Be4BC2N in R-3m, No. 166 by DFT-r2SCAN => total magnetic moment per formula unit 0.00 μB
SrCeH4 in P4/mmm, No. 123 by DFT-r2SCAN (remark: the magnetic order is undecided) => net magnetic moment 1.46 μB per formula unit
BaPdCl5 in Immm, No. 71 by r2SCAN+rVV10 => net magnetic moment per formula unit 0.00 μB
CrAlH6 in R-3, No. 148 by HSE12s (remark: another spin order may be lower) => net moment per formula unit 3.00 μB
green phase BaY2CuO5 by DFT-r2SCAN => net magnetic moment per formula unit 0.00 μB
Cs4Sb2IBrCl10 in P4/mmm, No. 123 by HSEsol => magnetic moment per formula unit 0.00 μB
HfV in Pm-3m by WC (remark: not the ground state) => magnetic moment per formula unit 2.24 μB
Co2SiO4 in Fd-3m, No. 227 by DFT-PBE => total magnetic moment per formula unit 6.00 μB
Zr3Cu3Zn14 in Im-3, No. 204 by DFT-r2SCAN => total spin moment 0.00 μB/formula unit
Cs3Rb2NpF9 in P-3m1 by DFT-r2SCAN => magnetic moment per formula unit 0.00 μB
Li4Gd7Zn4Si10 in Cmmm, No. 65 by PBE+U (remark: another spin order may be lower) => net magnetic moment 50.12 μB per formula unit
Na2CoF5 in C2/c, No. 15 by DFT-r2SCAN => magnetic moment 0.00 μB per formula unit